DFT results

GeSiO$_4$ in Cmmm, orthorhombic / rigid-ion Morse (force field) / volume of the unit cell (12 atoms) 106.4 Å³ / volume per atom 8.868 Å³
Er2Ir3Ga in R-3m / MACE-MPA-0 (machine-learned potential) / volume of the unit cell (hexagonal axes, Z = 3) 322.9 Å³
Hg$_2$ZnSTe$_2$ in Imm2, orthorhombic / Stillinger-Weber (force field) / volume of the unit cell 342.7 Å³ / number of atoms in the cell 12
Mg-Pd-Ag compound MgPdAg in Cmmm, orthorhombic / r2SCAN / volume of the unit cell (12 atoms) 195.5 Å³
Cs$_2$Ni$_2$C$_6$O$_{15}$ in P$\bar{3}$1c, trigonal / r²SCAN+U / volume of the unit cell (50 atoms) 743.0 Å³
Pb$_3$O$_2$Br$_2$ in Pnma, orthorhombic / r²SCAN+rVV10 / volume of the unit cell (28 atoms) 703.4 Å³
copper aluminum germanide (Cu$_2$Al$_2$Ge) in P$\bar{3}$m1, trigonal / r2SCAN / volume of the unit cell (Z = 1) 75.80 Å³
In3GaSb2P2 in Cmm2 / r2SCAN / volume of the unit cell 458.6 Å³ / number of formula units Z 2
Mn-Ir compound Mn$_2$Ir in Cmcm, orthorhombic / r2SCAN / volume of the unit cell (Z = 4) 165.8 Å³
In3Ga5P2As6 in R3m / PBEsol / volume of the unit cell (hexagonal axes) 1154 Å³ / number of formula units Z 3
CSi2 in P3m1 / PBE / volume of the unit cell (Z = 2) 77.25 Å³ / volume per atom 12.87 Å³
Cr-Ni-Ag compound CrNi$_2$Ag in P4/mmm, tetragonal / r²SCAN+rVV10 / volume of the unit cell (Z = 1) 48.57 Å³
barium lanthanum niobium arsenide (Ba$_2$La$_2$NbAs$_5$) in Pnma, orthorhombic / r2SCAN / volume of the unit cell 1245 Å³ / number of atoms in the cell 40 / volume per atom 31.12 Å³
indium aluminum antimonide (In$_5$Al$_2$Sb$_7$) in R3m, rhombohedral / MACE-MPA-0 (machine-learned potential) / volume of the unit cell (hexagonal axes) 1439 Å³ / number of atoms in the cell 42
Mn$_4$Sn$_2$CN in P$\bar{3}$m1, trigonal / PBEsol / volume of the unit cell 97.16 Å³ / number of formula units Z 1
copper cobalt sulfide (CuCo$_5$S$_8$) in F$\bar{4}$3m, cubic / PET-OMat-S (machine-learned potential) / volume of the unit cell (Z = 4) 827.2 Å³